Within MPB, on r2SCAN with the gap of HSE06, PbTi2O5 (space group C2) is found to have a min. wavelength for anomalous dispersion (negative β2) in a waveguide of 644 nm. ScTiO (space group P4/nmm) was studied in r2SCAN meta-GGA, where its maximum local magnetic moment equals 0.59 Bohr magnetons, its volume magnetization μ0M equals 0.00 T, its absolute DOS spin polarization at EF equals 0.00 % and its E(lowest non-FM order) − E(FM) equals -32 meV per magnetic atom. tetragonal Ta5W3(113) (space group #123) was studied in r2SCAN+rVV10, where its γ_surf equals 3.59 J/m2. Within r2SCAN + SOC, orthorhombic Ti5NbAl6 (space group #71) is found to have a m_orb(Nb) for M ∥ a of -0.006 Bohr magnetons and a Nb orbital moment for magnetization along the b axis of -0.006 Bohr magnetons. Within r2SCAN+rVV10, orthorhombic LaYbSe3(011) (space group #63) (top layer Se, then Se, Se and La2Yb2) is found to have a vacuum work function of 6.08 eV. Within r2SCAN meta-GGA, monoclinic Y2CuGe2O8 (space group #8) is found to have a C11 of 190 GPa, a C12 of 91.5 GPa, a C13 of 74.2 GPa, a C22 of 275 GPa, a C23 of 67.1 GPa and a C33 of 139 GPa. Within HSE06 hybrid DFT, hexagonal ZnS (space group #186) (+3% equibiaxial strain in (0001), other strain components zero) is found to have a calculated direct band gap of 3.011 eV. When unstrained ZnS (sphalerite, F-43m) is measured, the band gap is 3.7 eV (0 K). Within DFT-LDA, cubic Hf4C3N (space group #221) is found to have a DOS within ~0.2 eV of EF of 0.182 states/eV per atom. Within r2SCAN+rVV10, MoO3(100) with a PtCoO2(01-12) overlayer is found to have a shortest interfacial contact distance of 1.87 Å and an interface dipole potential step ΔV of -1.64 eV. chalcopyrite ZnGeP2 (600 K) was studied in r2SCAN meta-GGA, where its lattice thermal conductivity κL equals 18 W/(m·K), its lattice thermal conductivity κl in the absence of isotopic disorder equals 19 W/(m·K), its κL at 100 nm grain size equals 7.3 W/(m·K), its lattice thermal diffusivity αL equals 9.2 mm²/s, its CV per unit volume equals 2.01 MJ/(m³ K) and its heat-capacity-weighted anharmonic linewidth (% of frequency) equals 1.6. Mo_Te in hexagonal MoTe2 (space group #187) (2g position, fractional coordinates 0, 0, 0.24, growth environment where the defect forms most readily) was studied in r2SCAN+rVV10 with HSE06 band edges (remark: further charges may be stable), where its formation energy with the Fermi level at midgap equals 4.19 eV. Within r2SCAN+U, Sr4MnTi3O12 (space group Im-3m) is found to have a paramagnetic Curie–Weiss temperature of -18 K. Within r2SCAN meta-GGA, monoclinic TbTaO4 (space group #13) (300 K) is found to have a single-grain lattice thermal conductivity κl (a axis, 100 nm grain) of 5.3 W/(m·K), a κL along b in a single 100 nm grain of 3.8 W/(m·K) and a grain-interior phonon thermal conductivity parallel to c at 100 nm grain size of 5.5 W/(m·K). Within r2SCAN + SOC, tetragonal Cu4TiS4 (space group #121) is found to have a Seebeck coefficient α at 900 K without doping of -207 uV/K. Within r2SCAN meta-GGA, hexagonal Zr3RhIr2Al3 (space group #189) is found to have a C11 of 255 GPa, a C12 of 114 GPa, a C13 of 153 GPa, a C33 of 194 GPa and a C44 of 91.6 GPa. Within r2SCAN meta-GGA, alpha-B6O is found to have a heat of formation of -0.75 eV atom⁻¹.